- Mg4La2AlInO2 (I4/mmm, no. 139): PBEsol cell volume V 403.4 Å³, number of atoms in the cell 20
- W3Mo4Co (Im-3m, no. 229): r2SCAN cell volume V 245.0 Å³, number of formula units Z 2
- CoIrBe2 (Fm-3m): r2SCAN cell volume V 160.3 Å³, number of formula units Z 4, volume per atom 10.02 Å³
- Na2AlGaS4 (I-4, no. 82): OFR2 cell volume V (16 atoms) 353.8 Å³
- BaSnN2 (P4/nmm, no. 129): PBEsol cell volume V (Z = 2) 140.5 Å³, volume per atom 17.56 Å³
- cerussite (lead(II) carbonate): B3LYP cell volume V 284.8 Å³, number of atoms in the cell 20
- TiNbRe2 (C2/m, no. 12): r2SCAN cell volume V (Z = 2) 124.7 Å³, volume per atom 15.59 Å³
- Mg2CdHg3S6 (Cm): PBEsol cell volume V 582.3 Å³, number of atoms in the cell 24
- Mg5Zn (R32, no. 155): LAK cell volume V (hexagonal axes) 374.0 Å³, number of formula units Z 3, volume per atom 20.78 Å³
- krypton (Kr) (P63/mmc, no. 194): LDA cell volume V 75.08 Å³, number of atoms in the cell 2, volume per atom 37.54 Å³
- CdSiN2 (Pna21, no. 33): r2SCAN+rVV10 cell volume V (16 atoms) 188.3 Å³, volume per atom 11.77 Å³
- Sc3Ga2N5 (R-3m, no. 166): r2SCAN+rVV10 cell volume V (hexagonal axes) 315.1 Å³, number of formula units Z 3
- RhPt3 (I4/mmm, no. 139): MACE-MPA-0 (machine-learned potential) cell volume V (8 atoms) 122.3 Å³, volume per atom 15.29 Å³
- Zn7Se5Te2 (R3m, no. 160): Stillinger-Weber (force field) cell volume V (hexagonal axes) 1029 Å³, number of atoms in the cell 42
- TaNb2C3 (Cm, no. 8): PBEsol cell volume V (12 atoms) 136.0 Å³
- chalcopyrite copper aluminum sulfide (I-42d, no. 122): r2SCAN cell volume V 293.8 Å³, number of atoms in the cell 16, volume per atom 18.36 Å³
- HfTiN (Cmmm, no. 65): r2SCAN cell volume V 165.7 Å³, number of atoms in the cell 12
- MnFe3Co2Ni4 (Pmm2, no. 25): HSE06 (remark: doubtful: it relaxed to a cell whose proportions differ from the given one's by over 8%) cell volume V 122.0 Å³, number of formula units Z 1, volume per atom 12.20 Å³
- LaTe (P-6m2): PBEsol cell volume V 65.76 Å³, number of formula units Z 1
- MgHg2ZnSe4 (Aem2, no. 39): PBEsol cell volume V 846.8 Å³, number of atoms in the cell 32, volume per atom 26.46 Å³
- URe2 (P63/mmc, no. 194): MACE-MPA-0 (machine-learned potential) cell volume V 217.6 Å³, number of atoms in the cell 12, volume per atom 18.13 Å³
- Si11C (Pm): r2SCAN cell volume V (Z = 1) 219.3 Å³
- FeMnNiPt (P4/mmm, no. 123): MACE-MPA-0 (machine-learned potential) cell volume V 106.0 Å³, number of atoms in the cell 8, volume per atom 13.25 Å³
- LiBaYCd3Sb4 (P21/m, no. 11): r2SCAN cell volume V (Z = 2) 595.0 Å³